Calculated properties

Task: estimate the optB88-vdW result for B2 RuTa [#221].
Answer: conventional cell volume (Z = 1) 31.80 Å³

Q: What does r²SCAN+D3(BJ) give for TaIrSi [Pnma]?
A: The unit cell volume (Z = 4) is 173.9 Å³.

Q: What does HSE06 give for HgPo [Fm-3m]?
A: The cell volume V (Z = 4) is 241.8 Å³.

Task: estimate the r²SCAN+rVV10 result for δ-HgTi$_{3}$ [#221].
Answer: conventional cell volume (Z = 1) 71.20 Å³